DFT results

r2SCAN meta-GGA gives titanium cobalt platinum germanide (Ti₃Co₂PtGe₃) (R32) a unit cell volume (hexagonal axes) of 385.6 Å³, a number of formula units Z of 3 and a volume per atom of 14.28 Å³.